crystal & space group & method & R at λ = 450 nm [%] & R at λ = 550 nm [%] & R at λ = 633 nm [%] & R at λ = 650 nm [%] \\
\hline
MgNbRu2 & No. 123 & r²SCAN & 62 & 59 & 54 & 53 \\